crystal; theory; C_p at room temperature [J/(mol K)]; absolute entropy at 298.15 K [J/(mol K)]; experiment
fcc lanthanum (La); PBEsol; 25.97; 59.21; La (P63/mmc): heat capacity 27.8 J/(mol K), standard entropy 56.93 J/(mol K) (298 K)